First-principles data

CaNiGe2 [Cmcm]
functional: r2SCAN
theoretical band gap: 0.00 eV

Ba2Pd3PtAs4 [P-4m2]
functional: HSE06
theoretical band gap: 0.00 eV

AgCu3Ga3 [I4mm]
functional: PBEsol
theoretical band gap: 0.00 eV

Ba2Mn2PO3F7 [P21/c]
functional: HSE06
theoretical band gap: 5.34 eV

SrPd3Hf4O12 [Im-3]
functional: HSE06
theoretical band gap: 2.98 eV

Ca2LaScS4 [P2/m]
functional: r2SCAN
theoretical band gap: 0.00 eV

C5H8N2S [Cmcm]
functional: HSE06
theoretical band gap: 4.13 eV

AgHg2GaTe4 [Pmn2_1]
functional: HSE06
theoretical band gap: 0.66 eV

Na2AgAsS4 [I-4]
functional: DSH
theoretical band gap: 3.15 eV

delafossite AgInO2
functional: LDA
theoretical band gap: 0.31 eV
experimental value: band gap 1.92 eV (α, delafossite)

Sr5Bi6NiO12Br6 [Amm2]
functional: r²SCAN+rVV10
theoretical band gap: 1.31 eV

Na3La9O3(BO3)8 [P-62m]
functional: HSE06
theoretical band gap: 5.69 eV

La4RhIn(001) [C2/c], 11.2 Å film
functional: HSE06
theoretical band gap: 0.00 eV

Rb2K2ZnSb2 [R-3m]
functional: HSE06
theoretical band gap: 1.52 eV

TiTa7 [P4/mmm]
functional: PBEsol
theoretical band gap: 0.00 eV

Tl3AsS3 [R3m], +0.8% biaxial strain in the (0001) plane
functional: LDA
theoretical band gap: 0.43 eV

In2AlBN4 [Pm]
functional: r2SCAN
theoretical band gap: 1.34 eV

Ti5MoPd4 [P4/mmm]
functional: r2SCAN
theoretical band gap: 0.00 eV

MgBe2S3 [Cc]
functional: RS-DDH
theoretical band gap: 4.53 eV

Hf3Zr2CN4 [I4/mmm]
functional: PBEsol
theoretical band gap: 0.00 eV

cubic perovskite BaNbO3, at 5 GPa
functional: rMS-RPBEl
theoretical band gap: 0.00 eV

Ba2Cu2AsSbF2 [P4mm]
functional: MGGAC
theoretical band gap: 0.00 eV

HfB [Cmcm]
functional: HSEsol
theoretical band gap: 0.00 eV
experimental value: HfB (cubic, Fm-3m): band gap 0 eV (a metal, no gap)

Li2NiCoF6 [R3]
functional: HSE06
theoretical band gap: 5.18 eV